## orthorhombic Ac3PtGe2(102) surface (Pnma, orthorhombic)
r2SCAN meta-GGA results
surface energy: 0.84 J m-2

## PtPbBi (F-43m), (110) surface
r2SCAN+rVV10 results
surface energy: 0.64 J m-2

## FeNiB2 (P21/m), (010) surface, 9.1 Å film
PET-OMat-S (machine-learned potential) results
surface energy: 2.81 J m-2

## orthorhombic KAc2Pd2Pt(010) surface (Cmcm, orthorhombic)
r2SCAN+rVV10 results
surface energy: 0.20 J m-2

## NaYAsBr (R3m), (11-20) surface, 8.2 Å film
r2SCAN+rVV10 results
remark: doubtful: it includes the strain energy of another functional's geometry
surface energy: 0.84 J m-2

## tetragonal YSbSe(110) surface (I4/mmm, tetragonal), same facet, different termination
r2SCAN+rVV10 results
surface energy: 0.76 J m-2

## rhombohedral Hf4CP(01-15) surface (R3m, rhombohedral)
r2SCAN meta-GGA results
surface energy: 1.89 J m-2

## cubic Nb6GaTe(111) surface (Pm-3, cubic)
DFT (PBEsol) results
surface energy: 2.16 J m-2

## orthorhombic BaCu(010) surface (Cmcm, orthorhombic)
r2SCAN meta-GGA results
surface energy: 0.23 J m-2

## BaSrSi2 (Pmmn), (001) surface
DFT (PBE) results
surface energy: 0.24 J m-2

## BaUO4 (R-3m), (01-12) surface
r2SCAN+rVV10 results
surface energy: 0.64 J m-2

## orthorhombic Cs2LiCl3(110) surface (Cmcm, orthorhombic), 12.6 Å slab
DFT (PBE) results
surface energy: 0.16 J m-2

## rhombohedral Al2PAs(11-20) surface (R3m, rhombohedral), 9.9 Å slab
DFT (PBE) results
surface energy: 0.78 J m-2

## orthorhombic In2GaP2As(010) surface (Imm2, orthorhombic), 18.4 Å slab
rev-vdW-DF2 results
remark: doubtful: it includes the strain energy of another functional's geometry
surface energy: 0.77 J m-2

## tetragonal W4Ag(110) surface (I4/mmm, tetragonal), 4.6 Å slab
MACE-MPA-0 (machine-learned potential) results
surface energy: 2.19 J m-2

## orthorhombic CuAl7(110) surface (Pmmm, orthorhombic), 11.4 Å slab
DFT (PBEsol) results
surface energy: 0.94 J m-2